Calculated properties

At the r²SCAN level, the C4 Mo1 Ti4 (001) surface [I4/m] shows a ΔE_F* (r2SCAN) of -1.759 eV.